DFT results

| formula | space group | case | method | remark | thermopower at 600 K for a doping level of 1e+18 cm⁻³ [μV K⁻¹] | thermopower at 600 K for a doping level of 1e+19 cm⁻³ [μV K⁻¹] | thermopower at 600 K for a doping level of 1e+20 cm⁻³ [μV K⁻¹] |
|---|---|---|---|---|---|---|---|
| SrZnSbF | P4/nmm | electrons in the conduction band | r2SCAN+SOC | The undoped crystal's own electrons and holes change the coefficient by 10 μV/K or more up to 10¹⁹ per cm³ at 300 K, up to 10¹⁹ at 600 K and up to 10²⁰ at 900 K, and the second set's often at heavier doping and lower temperature too. Those values hang on the gap, and on giving electrons and holes the same relaxation time. r2SCAN usually makes a gap too narrow. HSE06 gives these bands a gap of 0.35 eV | -35 | -50 | -69 |